In2PAs (P-4m2) was studied in revPBE, where its volume of the conventional unit cell equals 113.7 Å³ and its number of formula units Z equals 1.
Within r²SCAN, tetragonal LaBeSi (I41md) is found to have a unit cell volume (12 atoms) of 244.9 Å³ and a volume per atom of 20.41 Å³.
trigonal Cd3PbSTe3 (P3m1) was studied in HSE06, where its unit-cell volume (8 atoms) equals 281.3 Å³.
tetragonal Lu2ScInN (P4/mmm) was studied in BEEF-vdW, where its cell volume (5 atoms) equals 99.34 Å³ and its volume per atom equals 19.87 Å³.